Simulation summary

Formula  Space group  Method  Heat of formation [eV per atom]
CaNiSi<sub>2</sub>  Cmcm, No. 63  r²SCAN  -0.61